Calculated properties

Compound  Space group  Functional  Result
SrCdO2  R-3m  PET-OMat-S (machine-learned potential)  unit cell volume (hexagonal axes, Z = 3) 185.2 Å³
Nb8Au  I4/mmm  PET-MAD-S 1.6 (machine-learned potential)  unit cell volume (18 atoms) 325.8 Å³
Li2BaTb3ScTe6  R3m  r²SCAN  unit cell volume (hexagonal axes) 1130 Å³; number of atoms in the cell 39; volume per atom 28.97 Å³
ZnZr8N4  I4/m  r²SCAN  volume of the conventional unit cell 421.5 Å³; number of formula units Z 2
Ba2SrMg2As4  C2/m  GAM  volume of the unit cell 541.7 Å³; number of atoms in the cell 18
wurtzite InAs  -  WC  volume of the conventional unit cell (4 atoms) 112.5 Å³
Ca2AuP  Fm-3m  r2SCAN+D3(BJ)  unit-cell volume 354.4 Å³; number of atoms in the cell 16
ordered Ga0.25Sc0.25In0.5N  P1  PET-MAD-S 1.6+D3(BJ) (machine-learned potential)  unit cell volume (16 atoms) 225.4 Å³
In5As4Sb  R3m  PET-MAD-S 1.6 (machine-learned potential)  cell volume V (hexagonal axes) 889.1 Å³; number of formula units Z 3; volume per atom 29.64 Å³
SrSnSe2  Pmc21  PBEsol  volume of the unit cell 229.8 Å³; number of formula units Z 2
Zn(OH)F  P6_3mc  r2SCAN+rVV10  volume of the conventional unit cell 75.36 Å³; number of formula units Z 2; volume per atom 9.420 Å³
Rb2SSe2  Cmc2_1  PET-OMat-S (machine-learned potential)  cell volume 710.1 Å³; number of atoms in the cell 20
HfB2O5  C2/c  r²SCAN  unit cell volume 665.0 Å³; number of formula units Z 8
PtCu  P-6m2  EAM (force field)  unit cell volume 25.34 Å³; number of formula units Z 1
Ba2Al2O5  P4/mmm  SevenNet-0 (machine-learned potential)  unit cell volume 124.4 Å³; number of formula units Z 1
Pt3S2Se4  P-3m1  PBE+D3(BJ)  unit cell volume 170.4 Å³; number of atoms in the cell 9